| Compound | Space group | Theory | Magnetic moment [μB/formula unit] |
|---|---|---|---|
| Cs2PuI2Cl4 | I4/mmm | r2SCAN+rVV10 | 0.00 |